r2SCAN run on Y2Zn6Sn3 [P-62m, no. 189] finished: real part of the dielectric function at 633 nm = 9.0, imaginary part of the relative permittivity at 633 nm = 42
r2SCAN run on Rh5Al [Cmmm, no. 65] finished: Fermi-level density of states = 1.08 per eV per atom
r2SCAN run on CaO2 [Pna21], (110) surface, ending in O over O and CaO finished: O surface-atom displacement along the outward normal, referenced to the slab center = -0.25 Å
r2SCAN, averaged at 300 K, over all directions run on ordered Mg0.5Zn0.5O [I41/amd, no. 141] finished: mean hole effective mass m_h* = 0.96 m₀
r2SCAN+U+rVV10 run on Cs2MgCrBr6 [C2/m, no. 12] finished: valence band edge splitting ΔE_v between spin channels = 1.51 eV, energy of the other spin channel's band edge above the conduction band minimum = 1.99 eV
HSE06 run on sapphire (Al2O3), Cl–Si complex (Cl_O–Si_Al) (remark: Cl_O–Si_Al(-2) has rearranged away from the named sites; the host may rearrange around Cl_O–Si_Al(-2)) finished: total magnetisation (charge state -2) = 0 μB
r2SCAN run on VCuSi [Pnma, no. 62] finished: plasma energy = 1.30 eV, RMS Fermi velocity = 1.75 ×10⁵ m/s, bulk resistivity × electron mean free path = 55.4 ×10⁻¹⁶ Ω m², minimum unscreened plasma frequency = 1.21 eV, maximum plasma energy ħω_p = 1.36 eV, ρ × λ (best axis) = 52.2 ×10⁻¹⁶ Ω m²
r2SCAN+U shifted to the HSE06 gap run on Li5Ni5Sn2O12 [C2, no. 5] finished: long-wavelength index of refraction = 2.14, ε_∞ = 4.56, refractive index at 589 nm = 2.47, optical anisotropy Δn in the long-wavelength limit = 0.276, refractive-index anisotropy at 589 nm = 0.714, photon energy hν at the 1 per micron onset of direct absorption = 2.04 eV